{"compound": "tetragonal NaBH4", "space_group": "P4_2/nmc, tetragonal", "method": "r2SCAN", "phonon entropy S_ph(50 K) [J/(mol K)]": 6.0, "phonon entropy S_ph(100 K) [J/(mol K)]": 23.4, "phonon entropy S_ph(200 K) [J/(mol K)]": 57.0, "phonon entropy S_ph(298 K) [J/(mol K)]": 83.4, "phonon entropy S_ph(600 K) [J/(mol K)]": 141.6, "phonon entropy S_ph(1000 K) [J/(mol K)]": 197.4, "measured": "NaBH4 (Fm-3m): standard entropy 101.3 J/(mol K) (298 K)"}
{"compound": "natisite-type Li2VSiO5", "method": "r²SCAN+U", "phonon entropy S_ph(50 K) [J/(mol K)]": 6.3, "phonon entropy S_ph(100 K) [J/(mol K)]": 27.9, "phonon entropy S_ph(200 K) [J/(mol K)]": 84.6, "phonon entropy S_ph(298 K) [J/(mol K)]": 138.6, "phonon entropy S_ph(600 K) [J/(mol K)]": 263.7, "phonon entropy S_ph(1000 K) [J/(mol K)]": 369.9}